Computed values

Crystal & Symmetry & Functional & Total magnetic moment [μB/formula unit] \\
\hline
EuCoO3 & Pnma & r2SCAN+U & 6.0 \\